glassy Ta₇₃Ni₂₇ (at.%) / r2SCAN (remark: a learned potential made the glass; some cells are partly ordered) / vibrational entropy S_vib at 300 K: 4.62 k_B per atom / zero-point energy: 25.9 meV atom⁻¹
tetragonal Ca₃Zn₂ (P4₂/mnm) / r2SCAN / energy above the ground-state hull: 8 meV atom⁻¹ / crystal binding energy relative to isolated atoms: 2.03 eV per atom / DOS at EF: 0.52 per eV per atom / band value of the electronic specific heat coefficient: 6.10 mJ/(mol K²) / density ρ: 3.01 g/cm3